[r²SCAN] antiperovskite BiMg3N: isochoric specific heat at 298 K = 0.370 J/(g K)
[r2SCAN+rVV10] ZrCuNaTe3 (No. 62): field gradient Vzz (Na) = 0.39 ×10²¹ V/m², field gradient's asymmetry (Na) = 0.47, quadrupole coupling size (Na) = 0.979 MHz, highest NQR line (Na) = 0.507 MHz, field gradient Vzz (Cu) = 1.85 ×10²¹ V/m², field gradient's asymmetry (Cu) = 0.23